Computed values

| formula | space group | method | result |
|---|---|---|---|
| YFeSi₂ | P2₁/m | r2SCAN | shear modulus 78.4 GPa; Young's modulus 191 GPa; Poisson ratio 0.22; density 5.15 g/cm³; hydrostatic bulk modulus 113 GPa; universal anisotropy index 0.39 |
| Ca₂LaZn₄ | Immm | r2SCAN | shear modulus 18.3 GPa; Young's modulus 47.8 GPa; Poisson ratio 0.30; density 4.59 g/cm³; hydrostatic bulk modulus 38.8 GPa; universal anisotropy index 0.94 |
| PtTeSe | R3m | r²SCAN+rVV10 | shear modulus 20 GPa; Young's modulus 51 GPa |
| Ti₄SiC₃ | P6₃/mmc | PBEsol | shear modulus 162 GPa; Young's modulus 387 GPa |